Formula & Symmetry & Method & Remark & Result & experiment \\
\hline
Ba3Ti2O7 & Fmm2 & r2SCAN & - & electronic permittivity 4.87; ionic permittivity 30.8; refractive index 2.21; birefringence 0.045; reflectance below the gap 0.142; electronic polarisability 23.3 Å³ per formula unit & - \\
Ca6Ni5O15 & P21 & r2SCAN+U and HSE06 & - & electronic permittivity 5.19; refractive index 2.28; birefringence 0.589; reflectance below the gap 0.152; electronic polarisability 41.2 Å³ per formula unit; highest polar longitudinal frequency 686 cm-1 & - \\
Ca2Ge3O8 & C2/m & r2SCAN & - & electronic permittivity 3.41; lowest optical vibration at Γ 131 cm⁻¹; highest vibration at Γ, with the longitudinal shift 744 cm⁻¹ & - \\
Ba3SrTa2O9 & P6_3/mmc & r2SCAN & has imaginary modes & electronic permittivity 3.70; refractive index 1.92; birefringence 0.083; reflectance below the gap 0.100; electronic polarisability 28.2 Å³ per formula unit; highest polar longitudinal frequency 833 cm-1 & - \\
BaAg2SiS4 & I222 & r2SCAN & - & electronic permittivity 5.62; ionic permittivity 5.50; refractive index 2.37; birefringence 0.166; reflectance below the gap 0.165; electronic polarisability 26.8 Å³ per formula unit & - \\
CdSnF6 & R-3 & HSE06 & - & electronic permittivity 2.13; refractive index 1.46; birefringence 0.016; reflectance below the gap 0.035; electronic polarisability 7.84 Å³ per formula unit & - \\
C4H7ClN2Na2O4S & Imma & HSE06 & - & electronic permittivity 2.70; refractive index 1.64; birefringence 0.311; reflectance below the gap 0.059; electronic polarisability 20.2 Å³ per formula unit & - \\
NiP2O7 & P2_1 & r2SCAN+U & - & electronic permittivity 6.71; ionic permittivity 3.65; refractive index 2.59; birefringence 0.711; reflectance below the gap 0.196; electronic polarisability 17.7 Å³ per formula unit & - \\
MgO & Fm-3m & RPBE & - & electronic permittivity 3.26 & electronic permittivity = 2.95 (NaCl type, infrared reflectivity oscillator fit) \\
EuMg2Bi2 & P-3m1 & HSE06 & - & electronic permittivity 11.5; refractive index 3.38; birefringence 0.027; reflectance below the gap 0.296; electronic polarisability 28.5 Å³ per formula unit & - \\
moganite (silicon dioxide) & - & HSE06 & - & electronic permittivity 2.33; refractive index 1.53; birefringence 0.012; reflectance below the gap 0.044; electronic polarisability 2.79 Å³ per formula unit & SiO2 (amorphous): electronic permittivity = 2.098 (extrapolated from visible refractive index, refractive index dispersion); SiO2 (quartz (amethyst), P3121): size of the birefringence = 0.009 (single crystal); SiO2 (quartz, P3121): refractive index = 1.553 (at 589.3 nm, 293 K) \\
LiV3O8 & P21/m & r2SCAN & has imaginary modes & electronic permittivity 5.12; refractive index 2.26; birefringence 0.589; reflectance below the gap 0.150; electronic polarisability 18.6 Å³ per formula unit; highest polar longitudinal frequency 1065 cm-1 & - \\